Calculated properties

Zr2Zn3 [P4/mbm] was studied in r2SCAN, where its E_f equals -0.33 eV per atom.
Within r2SCAN, tetragonal barium copper tin phosphide BaCu₄SnP₂ [P4/mmm, tetragonal] is found to have an E_f of -0.38 eV per atom.